DFT results

Y2Ti2Si2O11 [P21/c]
functional: r2SCAN
bulk modulus: 119 GPa